First-principles data

Cr3GeC in Cmcm; DFT-r2SCAN; states at the Fermi level 0.45 per eV per atom
Sc$_2$ZrCu$_9$ in R$\bar{3}$m, rhombohedral; DFT-r2SCAN; states at the Fermi level 0.79 per eV per atom
Mg$_3$Co$_2$P$_2$ in Cmcm, orthorhombic; DFT-r2SCAN; states at the Fermi level 0.31 per eV per atom
BaLaCu$_2$Ge$_2$ in P$\bar{3}$m1, trigonal; DFT-r2SCAN; states at the Fermi level 0.41 per eV per atom
Co2NiPd6 in Fmmm; DFT-r2SCAN; states at the Fermi level 0.80 per eV per atom
TaRh$_2$Zn in Fm$\bar{3}$m, cubic; DFT-r2SCAN; states at the Fermi level 0.67 per eV per atom
Ta$_4$NiIr in I422, tetragonal; DFT-r2SCAN; states at the Fermi level 0.88 per eV per atom
Cr3AlC2 in P63/mmc; DFT-r2SCAN; states at the Fermi level 0.59 per eV per atom
Fe$_3$Ni in P4/mmm, tetragonal; DFT-r2SCAN; states at the Fermi level 0.56 per eV per atom
Ba$_3$Sc$_2$HfO$_9$ in P$\bar{3}$m1, trigonal; DFT-r2SCAN; states at the Fermi level 0.48 per eV per atom
ZnGa3Al4 in Imm2; DFT-r2SCAN; states at the Fermi level 0.33 per eV per atom
Sc3Pd12Bi in P4/mmm; DFT-r2SCAN; states at the Fermi level 0.38 per eV per atom
RhZn7 in Fm-3m; DFT-r2SCAN; states at the Fermi level 0.31 per eV per atom
Hf$_4$CoRu$_3$ in Pmmm, orthorhombic; DFT-r2SCAN; states at the Fermi level 0.36 per eV per atom
Sc$_2$OsGa in P4/mmm, tetragonal; DFT-r2SCAN; states at the Fermi level 0.33 per eV per atom
Mg$_2$Ir$_2$Zn$_3$ in C2/m, monoclinic; DFT-r2SCAN; states at the Fermi level 0.23 per eV per atom